{"formula": "ordered AlSe₀.₅S₀.₅", "sg": "P3m1", "xc": "DD-PBE0", "computed minimum direct band gap [eV]": 3.498}
{"formula": "SnNbS₄", "sg": "C2/m", "case": "2D form, thickness 1 layer", "xc": "rev-vdW-DF2", "formation energy from the elements [eV/atom]": -0.70}
{"formula": "InAg₃Sr₂", "sg": "Cm", "xc": "r²SCAN", "⟨q_Bader⟩(Sr) [e]": 1.35, "⟨q_Bader⟩(Ag) [e]": -0.75, "⟨q_Bader⟩(In) [e]": -0.47}
{"formula": "ordered Ba₀.₇₅Ca₀.₂₅Se", "sg": "P4/mmm", "case": "-1.5% axial strain in the [110] direction", "xc": "r²SCAN", "average volume per atom [A^3/atom]": 34.0}